Calculations on p-type conduction in skutterudite RhAs3 with r2SCAN with spin–orbit coupling (remark: The undoped crystal's own electrons and holes change the coefficient by 10 μV/K or more up to 10¹⁸ per cm³ at 300 K, up to 10¹⁹ at 600 K and up to 10¹⁹ at 900 K, and the second set's often at heavier doping and lower temperature too. Those values hang on the gap, and on giving electrons and holes the same relaxation time. r2SCAN can close a real gap. HSE06 gives these bands a gap of 0.04 eV) yield a Seebeck coefficient at 900 K and a carrier concentration of 1e+18 cm⁻³ of 32 uV/K, a Seebeck coefficient at 900 K and a carrier concentration of 1e+19 cm⁻³ of 43 uV/K and a Seebeck coefficient at 900 K and a carrier concentration of 1e+20 cm⁻³ of 72 uV/K.
Calculations on Sn3Ti5S [P6_3/mcm, No. 193] with r2SCAN yield a real permittivity ε′ at 633 nm of 2.1 and an imaginary relative permittivity (2nk) at 633 nm of 19.
With HSE06, we obtain for Sn migration by the interstitial mechanism in Sc2O3 [Ia-3] (bixbyite, charge +4) a barrier to long-range migration in three dimensions of 2.49 eV.
Calculations on I-42d MgGeAs2(101) on I-42d AgGaSe2(101), fit 2 with r2SCAN+rVV10 yield a W_sep of 0.88 J m-2, a shortest interatomic distance across the interface of 2.41 angstrom and an interface dipole potential step of -0.79 eV.
With PBEsol, we obtain for Ga3Fe3Mn2 [Pmmm, No. 47] a plasma frequency of the majority-spin carriers of 2.1 eV, a N(E_F) for majority spin of 0.18 per eV per atom, a majority-spin electron–phonon coupling constant λ of 0.15, a transport EPC parameter in the majority spin channel of 0.15, an ω_p for minority-spin electrons of 1.6 eV and a minority-spin DOS at E_F of 0.46 per eV per atom.
With r2SCAN+rVV10, we obtain for RhBaAs [P2_13, No. 198] a V_zz(Ba) of -4.73 ×10²¹ V/m², an EFG asymmetry (Ba) of 0.00, a Ba quadrupolar coupling magnitude of 27.0 MHz, a highest Ba NQR frequency of 13.5 MHz, a V_zz(Rh) of 5.54 ×10²¹ V/m² and an EFG asymmetry (Rh) of 0.00.
Calculations on Mg(0001)/CuAl2(110) with r2SCAN+rVV10 yield a W_sep of 1.66 J m-2, a shortest interatomic distance across the interface of 2.64 angstrom and a work function of Mg minus that of CuAl2 of -0.52 eV.
With HSE06, we obtain for Sc2TeS [P4/mmm, No. 123] a formation energy per atom of -1.4 eV atom⁻¹.
With r2SCAN+rVV10, we obtain for Al2InP3 [Cc, No. 9] a crystal density of 3.31 g cm⁻³, a signed distance to the hull of all other phases (positive above) of 3 meV atom⁻¹ and a cohesive energy per atom of 4.07 eV atom⁻¹.
Calculations on Mg11Sr [I4_1/amd, No. 141] with r2SCAN yield an optical reflectivity R at 450 nm of 85 %, an optical reflectivity R at 550 nm of 84 %, an optical reflectivity R at 633 nm of 84 % and an optical reflectivity R at 650 nm of 84 %.
Calculations on ZnMg3Y4 [P4/mmm, No. 123] with r2SCAN+rVV10 yield a crystal density of 3.92 g cm⁻³, a signed distance to the hull of all other phases (positive above) of 6 meV atom⁻¹, a cohesive energy per atom of 3.24 eV atom⁻¹ and a DOS at the Fermi level of 0.84 per eV per atom.
With r2SCAN, we obtain for CrMoP4 [Cm, No. 8] a K_0 of 180 GPa.